## CsRbZn₂Sb₂ (space group #164), 121Sb Mössbauer spectrum
r2SCAN+rVV10 results
Sb isomer shift relative to InSb: 1.23 mm/s
quadrupolar coupling constant at the Sb nucleus: 5.31 mm/s
Vzz(Sb): -12.1 ×10²¹ V/m²
ηQ(Sb): 0.00

## La2GdSbO7 (space group Imma), 121Sb Mössbauer spectrum
r2SCAN meta-GGA results
Sb isomer shift relative to InSb: 7.95 mm/s
quadrupolar coupling constant at the Sb nucleus: -4.57 mm/s
Vzz(Sb): 10.4 ×10²¹ V/m²
ηQ(Sb): 0.36

## BaCu₂Sb₂ (space group #139), 121Sb Mössbauer spectrum
r2SCAN meta-GGA results
Sb isomer shift relative to InSb: 0.48 mm/s
quadrupolar coupling constant at the Sb nucleus: -11.88 mm/s
Vzz(Sb): 27.1 ×10²¹ V/m²
ηQ(Sb): 0.00

## Mn₂CoSb (space group #44), 121Sb Mössbauer spectrum
r2SCAN meta-GGA results
Sb isomer shift relative to InSb: 2.47 mm/s
quadrupolar coupling constant at the Sb nucleus: -4.57 mm/s
Vzz(Sb): 10.4 ×10²¹ V/m²
ηQ(Sb): 0.08

## IrSbSe (space group #29), 121Sb Mössbauer spectrum
r2SCAN meta-GGA results
Sb isomer shift relative to InSb: 0.48 mm/s
quadrupolar coupling constant at the Sb nucleus: -16.67 mm/s
Vzz(Sb): 38.0 ×10²¹ V/m²
ηQ(Sb): 0.04

## Zr₄ZnC₂Sb (space group #187), 121Sb Mössbauer spectrum
r2SCAN meta-GGA results
Sb isomer shift relative to InSb: -0.01 mm/s
quadrupolar coupling constant at the Sb nucleus: 11.62 mm/s
Vzz(Sb): -26.5 ×10²¹ V/m²
ηQ(Sb): 0.00

## Ba₂MgBiSb (space group #36), 121Sb Mössbauer spectrum
r2SCAN+rVV10 results
Sb isomer shift relative to InSb: 1.18 mm/s
quadrupolar coupling constant at the Sb nucleus: -5.48 mm/s
Vzz(Sb): 12.5 ×10²¹ V/m²
ηQ(Sb): 0.83

## Pd₂BiSb (space group #187), 121Sb Mössbauer spectrum
r2SCAN meta-GGA results
Sb isomer shift relative to InSb: -0.96 mm/s
quadrupolar coupling constant at the Sb nucleus: -0.98 mm/s
Vzz(Sb): 2.23 ×10²¹ V/m²
ηQ(Sb): 0.00

## Pd₃Bi₂Sb₂ (space group #12), 121Sb Mössbauer spectrum
r2SCAN meta-GGA results
Sb isomer shift relative to InSb: -1.04 mm/s
quadrupolar coupling constant at the Sb nucleus: -6.23 mm/s
Vzz(Sb): 14.2 ×10²¹ V/m²
ηQ(Sb): 0.92

## La6BiSb2Se3 (space group C2/m), 121Sb Mössbauer spectrum
r2SCAN+rVV10 results
Sb isomer shift relative to InSb: 1.20 mm/s
quadrupolar coupling constant at the Sb nucleus: -0.77 mm/s
Vzz(Sb): 1.76 ×10²¹ V/m²
ηQ(Sb): 0.10

## BaSrYSbO6 (space group F-43m), 121Sb Mössbauer spectrum
r2SCAN meta-GGA results
Sb isomer shift relative to InSb: 8.61 mm/s
quadrupolar coupling constant at the Sb nucleus: 0.00 mm/s

## Ag5Sb4 (space group I4/mmm), 121Sb Mössbauer spectrum
r2SCAN meta-GGA results
Sb isomer shift relative to InSb: -3.46 mm/s
quadrupolar coupling constant at the Sb nucleus: -4.28 mm/s
Vzz(Sb): 9.76 ×10²¹ V/m²
ηQ(Sb): 0.08

## Sn₆SbAs₂Te₃ (space group #12), 121Sb Mössbauer spectrum
r2SCAN+rVV10 results
Sb isomer shift relative to InSb: -0.93 mm/s
quadrupolar coupling constant at the Sb nucleus: -0.60 mm/s

## In₃AlSb₄ (space group #121), 121Sb Mössbauer spectrum
r2SCAN+rVV10 results
Sb isomer shift relative to InSb: 0.72 mm/s
quadrupolar coupling constant at the Sb nucleus: 1.84 mm/s
Vzz(Sb): -4.20 ×10²¹ V/m²
ηQ(Sb): 0.36

## CaCu₃Ga₂Sb₂O₁₂ (space group #201), 121Sb Mössbauer spectrum
r2SCAN meta-GGA results
Sb isomer shift relative to InSb: 8.19 mm/s
quadrupolar coupling constant at the Sb nucleus: 0.57 mm/s
Vzz(Sb): -1.31 ×10²¹ V/m²
ηQ(Sb): 0.00

## FrK₂Au₃Sb₂ (space group #166), 121Sb Mössbauer spectrum
r2SCAN+rVV10 results
Sb isomer shift relative to InSb: 0.79 mm/s
quadrupolar coupling constant at the Sb nucleus: -0.83 mm/s
Vzz(Sb): 1.88 ×10²¹ V/m²
ηQ(Sb): 0.00

## Mn₅Sb(PO₄)₆ (space group #1), 121Sb Mössbauer spectrum
r2SCAN meta-GGA results
Sb isomer shift relative to InSb: 9.47 mm/s
quadrupolar coupling constant at the Sb nucleus: -2.21 mm/s
Vzz(Sb): 5.03 ×10²¹ V/m²
ηQ(Sb): 0.09

## Ti₂Sb (space group #139), 121Sb Mössbauer spectrum
r2SCAN meta-GGA results
Sb isomer shift relative to InSb: 2.36 mm/s

## Ni₂SnSb (space group #187), 121Sb Mössbauer spectrum
r2SCAN meta-GGA results
Sb isomer shift relative to InSb: 0.88 mm/s
quadrupolar coupling constant at the Sb nucleus: -3.79 mm/s
Vzz(Sb): 8.65 ×10²¹ V/m²
ηQ(Sb): 0.00

## SrCaSbF₂ (space group #107), 121Sb Mössbauer spectrum
r2SCAN meta-GGA results
Sb isomer shift relative to InSb: -0.28 mm/s
quadrupolar coupling constant at the Sb nucleus: 14.81 mm/s
Vzz(Sb): -33.8 ×10²¹ V/m²
ηQ(Sb): 0.00

## Sr₃GaSb (space group #12), 121Sb Mössbauer spectrum
r2SCAN+rVV10 results
Sb isomer shift relative to InSb: 1.22 mm/s
quadrupolar coupling constant at the Sb nucleus: -3.06 mm/s
Vzz(Sb): 6.98 ×10²¹ V/m²
ηQ(Sb): 0.39

## LaZrPd₂Sb₂ (space group #164), 121Sb Mössbauer spectrum
r2SCAN meta-GGA results
Sb isomer shift relative to InSb: 1.87 mm/s
quadrupolar coupling constant at the Sb nucleus: 0.90 mm/s
Vzz(Sb): -2.06 ×10²¹ V/m²
ηQ(Sb): 0.21

## Pd2GeSb (space group P21/c), 121Sb Mössbauer spectrum
r2SCAN meta-GGA results
Sb isomer shift relative to InSb: -0.97 mm/s
quadrupolar coupling constant at the Sb nucleus: 2.76 mm/s
Vzz(Sb): 6.29 ×10²¹ V/m²
ηQ(Sb): 1

## La₃YSb₂ (space group #71), 121Sb Mössbauer spectrum
r2SCAN+rVV10 results
Sb isomer shift relative to InSb: 1.52 mm/s
quadrupolar coupling constant at the Sb nucleus: 1.02 mm/s
Vzz(Sb): -2.32 ×10²¹ V/m²
ηQ(Sb): 0.02